Calculated properties

Cr2CoAl3 (space group P4/mmm) | MACE-MPA-0 (machine-learned potential) (remark: not the ground state) | unit cell volume (Z = 1) 78.69 Å³
Nb2MoO6 (space group No. 60) | r2SCAN | unit cell volume 410.4 Å³ | number of formula units Z 4
LaPdGa2Al4 (space group No. 123) | PBEsol | unit cell volume (8 atoms) 148.6 Å³ | volume per atom 18.57 Å³
Au3BiSe4 (space group No. 121) | BEEF-vdW | unit cell volume 471.9 Å³ | number of formula units Z 2
NbW3 (space group Cmmm) | SevenNet-l3i5 (machine-learned potential) | unit cell volume (Z = 2) 133.2 Å³
Na2SnGeF6 (space group No. 6) | rev-vdW-DF2 | unit cell volume 163.8 Å³ | number of formula units Z 1
BaMgGe (space group No. 62) | r2SCAN | unit cell volume (Z = 4) 340.9 Å³ | volume per atom 28.41 Å³
PdGe (space group No. 198) | MS-PBEl (remark: doubtful: the cell isn't fully relaxed) | unit cell volume (Z = 4) 124.0 Å³
hexagonal close-packed Nb | PBEsol | unit cell volume (2 atoms) 35.96 Å³
PbGe7 (space group No. 25) | PBE | unit cell volume 208.5 Å³ | number of atoms in the cell 8
Ca5Pt3 (space group No. 140) | r2SCAN | unit cell volume (Z = 4) 807.4 Å³
Mo2BGe (space group P63/mmc) | r²SCAN+SOC | unit cell volume 108.3 Å³ | number of atoms in the cell 8